Calculated properties

We ran r2SCAN+rVV10 shifted to the HSE06 gap on Rb$_2$NbCl$_4$F$_2$ in C2/m, monoclinic and found that its n(589 nm) at 7° from the a axis is 1.65, its real part of the refractive index for E ∥ b at 589 nm is 1.75 and its refractive index at 589 nm nearly normal to the ab plane is 1.76.
We ran r2SCAN+rVV10 shifted to the HSE06 gap on C$_{14}$H$_{12}$O$_8$S$_4$ in P$\bar{1}$, triclinic and found that its n (λ = 589 nm, E at 38° to c) is 1.47, its n(589 nm) at 23° from the b axis is 1.72 and its n(589 nm) at 39° from the a axis is 2.12.
When NaGaMo2O8 in C2/c is calculated with r2SCAN shifted to the HSE06 gap, the refractive index at 589 nm normal to the bc plane is 1.95, the real part of the refractive index for E ∥ b at 589 nm is 1.96 and the refractive index n$_c$ at 589 nm is 1.98.
When AgTaF6 in C2/m is calculated with r2SCAN shifted to the HSE06 gap, the n(589 nm) at 31° from the a axis is 1.53, the real part of the refractive index for E ∥ b at 589 nm is 1.55 and the n (λ = 589 nm, E at 55° to c) is 1.55.
We ran r2SCAN shifted to the HSE06 gap on Mg2InNbN4 in Pmn21 and found that its n$_a$(589 nm) is 2.43, its real part of the refractive index for E ∥ b at 589 nm is 2.34 and its refractive index n$_c$ at 589 nm is 2.44.
We ran r2SCAN+U shifted to the HSE06 gap on BaNiPdO$_4$ in Imma, orthorhombic and found that its n$_a$(589 nm) is 2.44, its real part of the refractive index for E ∥ b at 589 nm is 2.66 and its refractive index n$_c$ at 589 nm is 2.72.
When Na$_3$LiTi$_2$O$_6$ in C2/m, monoclinic is calculated with r2SCAN shifted to the HSE06 gap, the refractive index along c* at a wavelength of 589 nm is 1.93, the real part of the refractive index for E ∥ b at 589 nm is 2.07 and the n$_a$(589 nm) is 2.08.
We ran r2SCAN+rVV10 shifted to the HSE06 gap on Tl$_2$CaCdCl$_6$ in P4mm, tetragonal and found that its real part of the refractive index at 589 nm with the electric field perpendicular to c is 1.89 and its refractive index n$_c$ at 589 nm is 1.88.
We ran r2SCAN shifted to the HSE06 gap on LaYCrN$_4$ in P2$_1$/m, monoclinic and found that its real part of the refractive index for E ∥ b at 589 nm is 2.82, its index of refraction at 589 nm approximately perpendicular to the bc-plane is 2.93 and its n (λ = 589 nm, E at 7° to c) is 2.98.
We ran r2SCAN shifted to the HSE06 gap + SOC on Bi$_3$Se$_2$S$_2$Cl in C2/m, monoclinic and found that its n (λ = 589 nm, E at 51° to c) is 3.85, its n(589 nm) at 28° from the a axis is 4.84 and its real part of the refractive index for E ∥ b at 589 nm is 5.11.
We ran r2SCAN+U+rVV10 shifted to the HSE06 gap on Mn$_2$VBr$_6$ in C2/m, monoclinic and found that its n (λ = 589 nm, E at 35° to c) is 1.96, its real part of the refractive index for E ∥ b at 589 nm is 2.03 and its n(589 nm) at 48° from the a axis is 2.03.
We ran r2SCAN+U shifted to the HSE06 gap on BiMnO3 in Pnma and found that its n$_a$(589 nm) is 3.18, its real part of the refractive index for E ∥ b at 589 nm is 2.90 and its refractive index n$_c$ at 589 nm is 2.99.